Computed values

crystal & space group & functional & result \\
\hline
LuScCCl2 & #156 & r²SCAN+rVV10 & unit cell volume (5 atoms) 95.25 Å³ \\
Ta3W2Mo & P4/mmm & DFT (r2SCAN) & unit cell volume 100.7 Å³; number of formula units Z 1 \\
Li5PSe & #123 & DFT (r2SCAN) & unit cell volume (7 atoms) 106.1 Å³; volume per atom 15.16 Å³ \\
SrPt4Ge12 & #204 & DFT (r2SCAN) & unit cell volume (Z = 2) 654.5 Å³ \\
Ca2HgO2Cl2 & C2/m & r²SCAN-L & unit cell volume 291.4 Å³; number of atoms in the cell 14 \\
NaCuPd2F8 & C2/m & r²SCAN+U & unit cell volume 311.0 Å³; number of formula units Z 2 \\
Ag2ZnGeS4 & #121 & DFT (r2SCAN) & unit cell volume (16 atoms) 342.9 Å³; volume per atom 21.43 Å³ \\
NaSbTe2 & R-3m & r²SCAN+rVV10 & unit cell volume (hexagonal axes) 373.7 Å³; number of formula units Z 3; volume per atom 31.14 Å³ \\
C14H20O3 & P-1 & r²SCAN+rVV10 & unit cell volume (Z = 2) 598.7 Å³ \\
IrPtSi2 & #26 & HISS & unit cell volume (Z = 2) 114.4 Å³ \\
W5Al2C3 & #166 & HSE12s & unit cell volume (hexagonal axes, Z = 3) 377.3 Å³ \\
MoSTe & #160 & r²SCAN+rVV10 & unit cell volume (hexagonal axes) 192.0 Å³; number of formula units Z 3 \\
Y2Ni6B & #225 & vdW-DF2 & unit cell volume 518.1 Å³; number of atoms in the cell 36 \\
RbTlS & #156 & r²SCAN0 & unit cell volume (Z = 1) 102.4 Å³; volume per atom 34.13 Å³ \\
Au6ZnAl & #187 & DFT (r2SCAN) & unit cell volume 133.4 Å³; number of formula units Z 1 \\
Na2HgSnS4 & #82 & DFT (r2SCAN) & unit cell volume (16 atoms) 431.5 Å³ \\
Ni & #225 & MACE-MPA-0 (machine-learned potential) & unit cell volume (4 atoms) 43.66 Å³ \\
ZrTaNb4N6 & #156 & DFT-PBEsol & unit cell volume (12 atoms) 127.4 Å³ \\
Nb2C & P-3m1 & MS1 & unit cell volume 42.06 Å³; number of formula units Z 1 \\
Pd6Ag3Sb & #12 & DFT (r2SCAN) & unit cell volume 321.4 Å³; number of formula units Z 2; volume per atom 16.07 Å³ \\
Cr6WSi & Pm-3 & SevenNet-0 (machine-learned potential) & unit cell volume 99.72 Å³; number of formula units Z 1 \\
Sr2Ag2ZrSe5 & #12 & hybrid DFT (HSE06) & unit cell volume (20 atoms) 508.7 Å³ \\
WTaSe2Te2 & #156 & rev-vdW-DF2 & unit cell volume 284.6 Å³; number of formula units Z 2; volume per atom 23.72 Å³ \\
NaTiSbO5 & #9 & DFT (r2SCAN) & unit cell volume 425.0 Å³; number of atoms in the cell 32; volume per atom 13.28 Å³ \\